DFT results

Crystal, Symmetry, Method, Remark, Total spin moment per formula unit [μB]
GaO6ScW, C2/c, DFT (r2SCAN), -, 0.00
U2CoS5, C2/c, DFT (PBEsol), -, 3.59
Ru4Sn13Sr3, Pm-3n, DFT (r2SCAN), -, 0.00
Ba3MnMo2O9, C2, r²SCAN+U, -, 3.0
GdSi2W4, Pnnm, PBE+U, another spin order may be lower, 7.20
CdS2Sr, R-3m, DFT (r2SCAN), -, 0.00
cubic BaMoO3, -, DFT (r2SCAN), -, 0.00
α-AlAsO4, -, r²SCAN0, -, 0.00
HgO3V, P21/c, r²SCAN+rVV10, -, 0.00
HLaO2, Pmn21, DFT (r2SCAN), -, 0.00
Ag2Be3Te4, P-4m2, DFT (r2SCAN), -, 0.00
MgMnSe2, P-4m2, LMBJ, other calculations of this phase find no net moment, 5.0